DFT results

We ran DFT-r2SCAN on CsPd2F5 in Imma (at 300 K) and found that its median phonon mean free path for heat conduction is 5.9 nm, its median group speed of heat-conducting phonon modes is 1.6 km s⁻¹ and its median lifetime of heat-carrying phonons is 3.5 ps. We ran r2SCAN+rVV10 on Ba2AuTe2F2 in P-4m2 (300 K) and found that its median phonon mean free path for heat conduction is 36 nm, its median group speed of heat-conducting phonon modes is 1.7 km s⁻¹ and its median lifetime of heat-carrying phonons is 20 ps. When Ba<sub>2</sub>RhTaO<sub>6</sub> in P6<sub>3</sub>/mmc, hexagonal (temp. 300 K) is calculated with DFT-r2SCAN, the median phonon mean free path for heat conduction is 37 nm, the median group speed of heat-conducting phonon modes is 2.8 km s⁻¹ and the median lifetime of heat-carrying phonons is 12 ps. We ran DFT-r2SCAN on Sc<sub>2</sub>Zr<sub>5</sub>O<sub>13</sub> in R3, rhombohedral (temp. 300 K) and found that its median phonon mean free path for heat conduction is 36 nm, its median group speed of heat-conducting phonon modes is 4.1 km s⁻¹ and its median lifetime of heat-carrying phonons is 8.3 ps. We ran DFT-r2SCAN on Ce<sub>2</sub>CdO<sub>2</sub>Se<sub>2</sub> in P4<sub>2</sub>/nmc, tetragonal (temp. 300 K) and found that its median phonon mean free path for heat conduction is 18 nm, its median group speed of heat-conducting phonon modes is 2.1 km s⁻¹ and its median lifetime of heat-carrying phonons is 10 ps. We ran r2SCAN+U on SrMn<sub>4</sub>O<sub>8</sub> in C2/m, monoclinic (temp. 300 K) and found that its median phonon mean free path for heat conduction is 19 nm, its median group speed of heat-conducting phonon modes is 3.9 km s⁻¹ and its median lifetime of heat-carrying phonons is 4.6 ps. We ran DFT-r2SCAN on Ta<sub>5</sub>N<sub>6</sub> in P6<sub>3</sub>/mcm, hexagonal (temp. 300 K) and found that its median phonon mean free path for heat conduction is 41 nm, its median group speed of heat-conducting phonon modes is 2.5 km s⁻¹ and its median lifetime of heat-carrying phonons is 18 ps. When BaY<sub>2</sub>MgO<sub>5</sub> in Immm, orthorhombic (temp. 300 K) is calculated with DFT-r2SCAN, the median phonon mean free path for heat conduction is 5.9 nm, the median group speed of heat-conducting phonon modes is 3.0 km s⁻¹ and the median lifetime of heat-carrying phonons is 2.8 ps.